SrAu₆Si(112̄0) slab [No. 166], 10.1 Å thick film by vdW-DF → electron work function 4.59 eV
YPt₂B(0001) slab [No. 180], top layer half a plane of B, then YPt₂ by r²SCAN → electron work function 4.32 eV
LaVGe₃(0001) slab [No. 194], top layer half a plane of V, then LaGe₃ by r²SCAN → electron work function 3.60 eV
ZrTaSb(101) slab [No. 139], top layer half a plane of Ta, then Sb by r²SCAN → electron work function 4.20 eV
Ta4SiC2 [Cmcm], (001) surface, ending in Ta over C by r²SCAN → electron work function 3.73 eV
Sc₄GeSe₃(100) slab [No. 139] by r²SCAN → electron work function 3.23 eV
HfN(011̄5) slab [No. 166] by GGA-PBEsol → electron work function 3.48 eV; vs lab value: HfN (Fm-3m): work function = 3.7 eV
PuSn₃(100) slab [No. 221], top layer PuSn, then 2 Sn by r²SCAN → electron work function 3.43 eV
NbWB3 [Cmcm], (111) surface by r²SCAN → electron work function 4.43 eV
YGa6 [P4/nbm], (100) surface, ending in 2 Ga over 2 Ga by r²SCAN → electron work function 4.27 eV
RuIr2Co2 [R-3m], (10-11) surface, 9.1 Å film by BEEF-vdW → electron work function 5.09 eV
Co₃Al₄(0001) slab [No. 166], 6.4 Å thick film by HSE (remark: doubtful) → electron work function 4.27 eV
CuZr₂N₂Se₂(001) slab [No. 10] by GGA-PBEsol → electron work function 5.68 eV
Al₂Cu(010) slab [No. 11], 9.7 Å thick film by GGA-PBEsol → electron work function 4.33 eV
Cu₂GaAl₃(001) slab [No. 115], top layer GaAl, then Cu by r²SCAN → electron work function 4.37 eV
ThCo, (001) film, ~8 Å thick by GGA-PBEsol → electron work function 3.40 eV
Ca₄Rh₃H₁₂(211) slab [No. 229], top layer 3 H (out of 4 H), then Ca₂Rh₂ by r²SCAN → electron work function 3.36 eV
CaPdPb [P-62m], (10-10) surface, ending in Ca over Pd by r²SCAN → electron work function 3.18 eV
Sr₂Bi(101) slab [No. 139] by r2SCAN+rVV10 → electron work function 2.39 eV
YHfAu₄(001) slab [No. 123], top layer Au, then Hf by r²SCAN → electron work function 4.99 eV
Mg5Ta3N8 [R-3m], (01-12) surface, ending in Mg2Ta2N4 over Mg3TaN4 by r²SCAN → electron work function 2.58 eV
Ba₆Fe₈S₁₅(101) slab [No. 87], top layer S, then BaFeS₂ by r²SCAN → electron work function 3.99 eV
Zr₄InN₂(130) slab [No. 63] by r²SCAN → electron work function 3.58 eV
Ta2MnFe3 [P63/mmc], (11-20) surface by r²SCAN → electron work function 4.17 eV